When Gd2AlGe2 (space group C2/c) is calculated with r²SCAN, the elastic stiffness C11 is 134 GPa, the elastic stiffness C12 is 44.5 GPa, the elastic stiffness C13 is 43.8 GPa, the elastic stiffness C22 is 177 GPa, the elastic stiffness C23 is 43.4 GPa and the elastic stiffness C33 is 170 GPa. We ran r²SCAN on Al2MgSr (space group Cmcm, No. 63) and found that its elastic stiffness C44 is 30.5 GPa, its elastic stiffness C55 is 39.2 GPa and its elastic stiffness C66 is 23.9 GPa. When Tm4Os7Ge6 (space group Im-3m) is calculated with r²SCAN, the elastic stiffness C11 is 319 GPa, the elastic stiffness C12 is 119 GPa and the elastic stiffness C44 is 95.2 GPa. We ran r²SCAN on Cu4TlS3 (space group P4/mmm, No. 123) and found that its elastic stiffness C11 is 94.9 GPa, its elastic stiffness C12 is 26.0 GPa, its elastic stiffness C13 is 46.9 GPa, its elastic stiffness C33 is 72.0 GPa, its elastic stiffness C44 is 15.7 GPa and its elastic stiffness C66 is 16.2 GPa.